Calculated properties

compound  experiment  theory  remark  result
Al0.125Ga0.875As/In0.375Al0.625P0.75Sb0.25 on GaAs(001)  -  HSE06 + spin-orbit coupling  -  electron barrier from the first layer into the second 0.0357 eV; hole barrier from the first layer into the second -0.0850 eV; calculated first layer's gap 1.44 eV; calculated second layer's gap 1.39 eV
In0.6875Ga0.3125P–GaAs heterointerface on GaAs(001)  -  HSE06 + spin-orbit coupling  -  electron barrier from the first layer into the second 0.006 eV; hole barrier from the first layer into the second -0.372 eV; calculated first layer's gap 1.670 eV; calculated second layer's gap 1.304 eV
In0.4375Ga0.5625As0.9375Sb0.0625–Al0.75Ga0.25As0.1875Sb0.8125 heterointerface on InP(001)  -  HSE06 + spin-orbit coupling  -  electron barrier from the first layer into the second 0.924 eV; hole barrier from the first layer into the second -0.279 eV; calculated first layer's gap 0.539 eV; calculated second layer's gap 1.18 eV
ZnSe0.375Te0.625/Hg0.3125Cd0.5625Mg0.125S on InP(001)  -  HSE06 + spin-orbit coupling  -  electron barrier from the first layer into the second -1.170 eV; hole barrier from the first layer into the second 0.979 eV; calculated first layer's gap 1.857 eV; calculated second layer's gap 1.665 eV
Al0.4375Ga0.5625As/MgS0.5625Se0.4375 on In0.6875Al0.3125P(110)  -  HSE06 + spin-orbit coupling  this method failed a lab check: barrier for electrons  electron barrier from the first layer into the second 0.160 eV
In0.9375Ga0.0625As0.9375Sb0.0625/Al0.4375Ga0.5625Sb on Al0.4375Ga0.5625Sb(001)  -  HSE06 + spin-orbit coupling  -  electron barrier from the first layer into the second 1.271 eV; hole barrier from the first layer into the second -0.285 eV; calculated first layer's gap 0.139 eV; calculated second layer's gap 1.125 eV
CaHfO3–La0.5Y0.5Al0.25Lu0.75O3 heterointerface on La0.5Y0.5Al0.25Lu0.75O3(001)  -  a dielectric-dependent hybrid + spin-orbit coupling  this method failed a lab check: barrier for electrons  electron barrier from the first layer into the second 0.625 eV
KTaO3–LaAl0.5Ga0.5O3 heterointerface on SrTiO3(001)  -  a dielectric-dependent hybrid + spin-orbit coupling  this method failed a lab check: barrier for electrons  electron barrier from the first layer into the second 1.978 eV
In0.3125Ga0.6875As/GaAs0.75P0.25 on In0.125Al0.875As(001)  -  HSE06 + spin-orbit coupling  -  electron barrier from the first layer into the second 0.393 eV; hole barrier from the first layer into the second 0.0909 eV; calculated first layer's gap 0.839 eV; calculated second layer's gap 1.32 eV
GaN–AlN heterointerface on Al0.75Ga0.25N(0001)  the interface of GaN with AlN: conduction band offset = 2.05 eV (in size, along [0001])  HSE06 + spin-orbit coupling  -  electron barrier from the first layer into the second 1.40 eV; calculated first layer's gap 3.31 eV; calculated second layer's gap 5.50 eV
K0.5Ag0.5TaO3–PbSnO3 heterointerface on K0.5Ag0.5TaO3(001)  -  a dielectric-dependent hybrid + spin-orbit coupling  this method failed a lab check: barrier for electrons  electron barrier from the first layer into the second -0.025 eV
GaSb/GaAs0.125Sb0.875 on GaAs0.375Sb0.625(001)  -  HSE06 + spin-orbit coupling  -  electron barrier from the first layer into the second -0.154 eV; hole barrier from the first layer into the second 0.0829 eV; calculated first layer's gap 0.696 eV; calculated second layer's gap 0.624 eV